DFT results

compound	space group	theory	result
Al10Ho3	No. 71	GGA-PBE	unit cell volume (Z = 2) 507.5 Å³; volume per atom 19.52 Å³
NbTi4Bi7O21	No. 5	r2SCAN+rVV10	unit cell volume (Z = 4) 1692 Å³; volume per atom 12.82 Å³
AlGaRhRuTa2	No. 38	HSE06 hybrid DFT	unit cell volume (12 atoms) 180.6 Å³
SrPdP	P63/mmc	r2SCAN meta-GGA	unit cell volume (6 atoms) 132.2 Å³
calcium-ferrite-type CaGa2O4	No. 62	r2SCAN+rVV10	unit cell volume (Z = 4) 285.9 Å³
Pr4Te3Se	No. 166	r2SCAN meta-GGA	unit cell volume (hexagonal axes) 757.9 Å³; number of atoms in the cell 24
Mn2NbTiGe2	No. 189	r2SCAN meta-GGA	unit cell volume 276.1 Å³; number of formula units Z 3; volume per atom 15.34 Å³
LaScCO	R3m	MACE-MPA-0 (machine-learned potential)	unit cell volume (hexagonal axes) 183.4 Å³; number of atoms in the cell 12
Cu5Ge2	No. 166	PET-MAD-S 1.6 (machine-learned potential)	unit cell volume (hexagonal axes, Z = 3) 281.2 Å³; volume per atom 13.39 Å³
CuSrN	No. 139	r2SCAN meta-GGA	unit cell volume (24 atoms) 439.7 Å³
MgGa2Se4 (magnesium gallium selenide)	No. 111	GGA-PBEsol	unit cell volume 173.9 Å³; number of formula units Z 1
TiHfSe4	No. 6	GGA-PBE	unit cell volume 133.7 Å³; number of formula units Z 1; volume per atom 22.29 Å³
Cd2Ge3O8	No. 12	GGA-PBEsol	unit cell volume (26 atoms) 297.1 Å³
Hf3Lu4O12	No. 2	r2SCAN meta-GGA	unit cell volume (Z = 1) 240.0 Å³
ScLaSe3	No. 62	r2SCAN+rVV10	unit cell volume (20 atoms) 512.4 Å³
Sn (tin)	No. 225	GGA-PBE	unit cell volume 111.1 Å³; number of atoms in the cell 4; volume per atom 27.78 Å³
AlInTe2	No. 166	PET-OMAD-S (machine-learned potential)	unit cell volume (hexagonal axes) 322.4 Å³; number of atoms in the cell 12
Rb2UF6 (rubidium hexafluorouranate(IV))	No. 63	r2SCAN meta-GGA	unit cell volume (Z = 4) 635.8 Å³; volume per atom 17.66 Å³
CoPd3Se2Te2	No. 156	GGA-PBE	unit cell volume (8 atoms) 155.2 Å³; volume per atom 19.40 Å³
Li2SrNiCuN2	I-4m2	GGA-PBEsol	unit cell volume 362.0 Å³; number of formula units Z 4; volume per atom 12.93 Å³
ScYN2	No. 123	rev-vdW-DF2	unit cell volume (4 atoms) 52.42 Å³; volume per atom 13.11 Å³
gamma-CuI	F-43m	GFN1-xTB (tight binding)	unit cell volume 237.5 Å³; number of formula units Z 4; volume per atom 29.68 Å³
TmRbO2	No. 166	MACE-MPA-0 (machine-learned potential)	unit cell volume (hexagonal axes) 203.7 Å³; number of formula units Z 3
Cs3W2I9	R3m	r2SCAN+rVV10	unit cell volume (hexagonal axes, 42 atoms) 1685 Å³